Calculations on Re₃Co (P6₃/mmc) with r²SCAN yield a magnetic moment of 0.67 μB per formula unit.

Calculations on Pa₂GeO₆ (C2/c) with r²SCAN yield a magnetic moment of 0.00 μB per formula unit.

Calculations on Pb2VO2(SeO3)2Cl (P21) with r²SCAN yield a magnetic moment of 0.00 μB per formula unit.

With r²SCAN, we obtain for BaTeO₃ (Pna2₁) a magnetic moment of 0.00 μB per formula unit.

With MS0, we obtain for Nb2TiVO8 (Cmmm) (remark: another spin order may be lower) a magnetic moment of 2.92 μB per formula unit.

Calculations on Mn2Fe3Pd7 (Fmmm) with LDA (remark: not the ground state) yield a magnetic moment of 18.58 μB per formula unit.

Calculations on Mg₂HgCdS₄ (I4̄2m) with r²SCAN+rVV10 yield a magnetic moment of 0.00 μB per formula unit.

Calculations on ThMn₂Co₃ (P6/mmm) with r²SCAN yield a magnetic moment of 10.40 μB per formula unit.

Calculations on Na₂NiGa₆Al₂₀O₄₁ (Cm) with r²SCAN yield a magnetic moment of 0.00 μB per formula unit.

Calculations on Zr2Co2Ag (C2/m) with r²SCAN (remark: doubtful: two programs disagree under PBEsol; another spin order may be lower) yield a magnetic moment of 0.73 μB per formula unit.

With r²SCAN+D4, we obtain for Li14Pt5B10C10 (P3m1) a magnetic moment of 0.38 μB per formula unit.

With r²SCAN, we obtain for Sr2GeO4 (P21/c) a magnetic moment of 0.00 μB per formula unit.